Compound  Space group  Method  CBM depth below vacuum (semi-local functional) [eV]  Surface semilocal IP [eV]
triclinic ordered Tl4Al2SiTe1.5Se5.5 (001) surface  P1, No. 1  r²SCAN+rVV10  3.74  4.75